Simulation summary

| Formula | Space group | Method | Result |
|---|---|---|---|
| CsAgF₂ | No. 123 | r2SCAN meta-GGA | mass density 4.68 g/cm³; atomization energy per atom 3.30 eV/atom |
| ordered ZnSe₀.₅S₁.₅ | No. 4 | r2SCAN meta-GGA | mass density 4.60 g/cm³; signed distance to the hull of all other phases (positive above) 177 meV/atom; atomization energy per atom 2.87 eV/atom |